Calculated properties

Task: estimate the r2SCAN + SOC result for TlCsGeOS2 (C2/m).
Answer: valence spin splitting 0.00 meV, valence spin splitting coefficient α 0.00 eV Å, conduction spin splitting 0.00 meV and conduction spin splitting coefficient α 0.00 eV Å

Task: estimate the r2SCAN + SOC result for SrAgHF6 (P-1).
Answer: valence spin splitting 0.00 meV, valence spin splitting coefficient α 0.00 eV Å, conduction spin splitting 0.00 meV and conduction spin splitting coefficient α 0.00 eV Å